r²SCAN with HSE06 band edges gives a native S interstitial in monoclinic digallium trisulfide (space group Cc) a double donor level (+2/+1) above Ev of 0.40 eV, a double donor level (+2/+1) below Ec of 2.54 eV, a donor level (+1/0) above Ev of 0.57 eV, a donor ionization energy (+1/0) of 2.38 eV, a transition level (0/-2) above Ev of 2.26 eV and a transition level (0/-2) below Ec of 0.68 eV.

r²SCAN+rVV10 gives Fm-3m BaF2(110) on Pnma YF3(010) a work of separation W_sep of 0.531 J/m^2, a shortest nearest-neighbor distance across the interface of 2.23 Å and an interfacial dipole shift of -2.58 eV.

HSE06 predicts that hafnium niobium carbide (Hf₂NbC₃) (space group P3̄m1) (-0.8% uniaxial strain along [0001]) has a lowest optical-branch frequency at the BZ center (negative for an imaginary mode) of 122.5 cm⁻¹.

PBEsol+D3(BJ) gives lead mercury zinc telluride (PbHg₂ZnTe₄) (space group P4̄m2) an electron band mass of 0.17 m_0.

r2SCAN gives sodium zirconium osmium oxide (Na₂ZrOsO₆) (space group Fm3̄m) an interband contribution to ε2 at 0.5 eV of 1.2, an interband contribution to ε2 at 0.75 eV of 1.4, an interband contribution to ε2 at 1 eV of 29, an interband contribution to ε2 at 1.25 eV of 7.6, an interband contribution to ε2 at 1.5 eV of 0.85 and an interband contribution to ε2 at 2 eV of 0.23.

HSE06 predicts that Ag on Si's site in diamond cubic Si (space group Fd-3m) (remark: another spin is within 0.1 eV) has a net magnetic moment of the defect with charge +1 of 2 μB and a net magnetic moment of the defect with charge -1 of 2 μB.

r2SCAN gives YScOSe₂ (space group P4/nmm) an electron band mass of 0.42 m_0.

r2SCAN predicts that intermetallic WIr₂ (space group Cmcm) has an optical dielectric constant (real part, 633 nm) of 1.4 and an optical dielectric constant (imaginary part, 633 nm) of 32.

r²SCAN+rVV10 shifted to the HSE06 gap gives potassium strontium indium bromide (KSr₂InBr₆) (space group R3) a direct absorption onset at α = 1 μm⁻¹ of 4.29 eV, a computed absorption onset energy minus bandgap of 0.01 eV, a direct absorption onset at α = 10 μm⁻¹ of 4.63 eV, a 589 nm absorption coefficient due to k-conserving transitions of 0.00 per μm and a maximum theoretical PV efficiency for a 0.5-micrometer-thick absorber (direct absorption only) of 0.0 %.

PBEsol gives aluminum gallium telluride (AlGaTe₃) (space group Cc) (+2% biaxial strain in the (100) plane) (remark: without LO-TO splitting) a highest Γ-point phonon frequency of 327 cm⁻¹.

r²SCAN with HSE06 band edges predicts that N at the O position in calcium palladium oxide (Ca₂PdO₄) (space group Pbam) (site 4g at 0.21 0.05 0, in equilibrium with the phases into which the crystal would decompose) has a formation energy at the VBM for charge state +1 of 4.89 eV, a formation energy at the VBM for charge state 0 of 3.96 eV and a formation energy at the VBM for charge state -1 of 5.90 eV.

r2SCAN gives lanthanum palladium tin phosphide (La₂Pd₂SnP) (space group P6̄m2) a DOS at EF with SOC of 0.41 per eV per atom.